Computed values

PET-OMat, harmonic (on a structure that the potential relaxed and DFT didn't) predicts that Ni3V2O8 in R-3m (element: Ni) has an upper-to-lower edge frequency ratio of the lowest phonon band gap (machine-learning potential, 1 if no gap) of 1.35, a MLIP zero-point energy E<sub>ZPE</sub> of 70.6 meV per atom, a vibrational entropy at 298 K by a learned potential of 233 J/(mol K), a constant-volume heat capacity C<sub>V</sub> at 298 K (MLIP, harmonic approximation) of 243 J/(mol K), an average vibrational frequency of Ni from a machine-learning potential of 206 1/cm and a single-axis rms vibrational amplitude of nickel at 298 K with a machine learning interatomic potential of 0.072 angstrom. PBEsol gives alpha-tantalum hemicarbide (Ta2C) in P-3m1, No. 164 an entropy at 298.15 K of 72.18 J/(mol K). Experiment gives Ta2C (P-3m1) a standard entropy of 83.7 J/(mol K) (hexagonal, 298 K). a learned potential, harmonic, at constant volume, on a structure that the potential relaxed and DFT didn't predicts that rhombohedral RbKPb<sub>2</sub>O<sub>3</sub> in R32, No. 155 has a constant-volume heat capacity C<sub>V</sub> at 298 K (MLIP, harmonic approximation) of 157.5 J/(mol K). PBEsol gives 2H-zinc sulfide (ZnS) a minimum optical phonon frequency ω<sub>min</sub> at the Γ point (imaginary modes negative) of 68.38 1/cm, a linear CTE α<sub>avg</sub> (300 K) of 6.383 10⁻⁶/K, a CTE perpendicular to c at 300 K of 6.690 10⁻⁶/K, a linear thermal expansivity along c at 300 K of 5.770 10⁻⁶/K, a Grüneisen constant γ at 300 K of 0.780 and an isobaric heat capacity C<sub>p</sub> at T = 300 K of 45.14 J/(mol K). In the lab, it shows a linear thermal expansion coefficient of 6.2 10⁻⁶/K (wurtzite 2H, 298 K, average coefficient). In the lab, ZnS (phase not stated) shows a Grüneisen parameter of 0.75 (high-temperature value, thermal expansion) and a heat capacity of 11 cal/(mol K). PBEsol gives zincblende zinc selenide (ZnSe) (at a pressure of 3 GPa) a linear CTE α<sub>avg</sub> (300 K) of 4.636 10⁻⁶/K, a Grüneisen constant γ at 300 K of 0.606, an isobaric heat capacity C<sub>p</sub> at T = 300 K of 47.06 J/(mol K) and an entropy at 298.15 K of 71.10 J/(mol K). In experiments on ZnSe (F-43m) at ambient pressure, the heat capacity is 49 J/(mol K) (300 K). In experiments on ZnSe (cubic, F-43m) at ambient pressure, the standard entropy is 71.1 J/(mol K) (298 K). In experiments on ZnSe (sphalerite, F-43m) at ambient pressure, the linear thermal expansion coefficient is 7.1 10⁻⁶/K. In experiments on ZnSe (zincblende, F-43m) at ambient pressure, the Grüneisen parameter is 0 (low-temperature limit, from thermal expansion). r²SCAN+rVV10, harmonic predicts that rhombohedral HeNiO<sub>2</sub> in R-3m, No. 166 (element: He) has a r2SCAN first phonon gap ω<sub>top</sub>/ω<sub>bottom</sub> (no gap = 1) of 1, a r2SCAN zero-point vibrational energy of 72.2 meV per atom, a r²SCAN-calculated S<sub>vib</sub> at 298 K of 76.4 J/(mol K), a helium phonon band centre ω<sub>av</sub> (r2SCAN) of 117 1/cm and a mean force constant of He (r2SCAN) of 3 N/m. a learned potential, harmonic, on a structure that the potential relaxed and DFT didn't gives orthorhombic KLa<sub>2</sub>CuTeS<sub>3</sub> in Cmcm, No. 63 (element: Cu) an upper-to-lower edge frequency ratio of the lowest phonon band gap (machine-learning potential, 1 if no gap) of 1.06, a MLIP zero-point energy E<sub>ZPE</sub> of 27.0 meV per atom, a vibrational entropy at 298 K by a learned potential of 308.8 J/(mol K), an average vibrational frequency of Cu from a machine-learning potential of 95 1/cm and a single-axis rms vibrational amplitude of copper at 298 K with a machine learning interatomic potential of 0.145 angstrom. PBEsol gives hexagonal close-packed rhenium (Re) (at a pressure of 8 GPa) an entropy at 298.15 K of 35.47 J/(mol K). As measured, Re (hcp, P63/mmc) at ambient pressure has a standard entropy of 37.2 J/(mol K) (298 K, uncertain).